When HfPd2Si2 in I4/mmm is calculated with GGA-PBEsol, the atomic volume is 15.4 Å³/atom.